Computed values

formula & space group & method & remark & Drude plasma frequency for light polarized along c [eV] \\
\hline
MgYPt$_2$ & P4/mmm, #123 & PBEsol & doubtful & 4.048 \\